crystal; symmetry; functional; cell volume V [Å³]; number of formula units Z
Tl2PtCl5Br; I4mm; PBEsol; 467.9; 2